| Formula | Symmetry | System | Functional | Result |
|---|---|---|---|---|
| 8H-SiC | P63mc | +1.8% shear strain between [11-20] and [1-100] | r2SCAN | optical transition energy (median) 8.005 eV; strain energy Es 2.162 meV per atom; σ_shear 3.720 GPa |
| CuLa₂Zn₃ | Fmmm, no. 69 | - | r2SCAN | formation energy per atom -0.3 eV/atom |